DFT results

crystal, functional, result
Fd-3m C(100) on F-43m BeTe(100), r2SCAN+rVV10, work of separation 2.63 J/m²; shortest distance across 1.72 Å
R3c BiAlO3(11-20) on I-42d CuInS2(110), r2SCAN+rVV10, work of separation 1.09 J/m²; shortest distance across 2.10 Å; interface dipole -0.385 eV